First-principles data

According to HSE06 with spin–orbit coupling, free holes in Fe3Mg4Yb4H22 (P-43m, cubic) (remark: The holes are so heavy that they may hop rather than move in bands, which the calculation assumes) has a S (600 K, doping 1e+19 cm⁻³) of 828 μV/K, a S (600 K, doping 1e+20 cm⁻³) of 630 μV/K and a S (600 K, doping 1e+21 cm⁻³) of 432 μV/K.
According to DFT-HSE06, ThAgCsS3 (Cmcm, orthorhombic) has a theoretical Eg^dir of 3.35 eV, a theoretical band gap with SOC of 3.32 eV and a theoretical smallest same-k valence-to-conduction gap with SOC of 3.35 eV.
According to DFT-HSE06, CsCl-type BaS has a theoretical min. direct gap of 2.553 eV and a hole effective mass (harmonic mean over directions) of 0.456 m_e. When BaS (NaCl structure, Fm-3m) is measured, the smallest direct gap is 3.94 eV (2 K, at X).
According to DFT-r2SCAN, a neutral Fe monovacancy (V_{Fe}) in allabogdanite (Fe2P) (Fe-rich growth conditions, 4c site at fractional coordinates (0.02, 0.25, 0.16)) has a formation energy without structural relaxation of 1.11 eV and a change in total magnetic moment of -2.4 μ_B.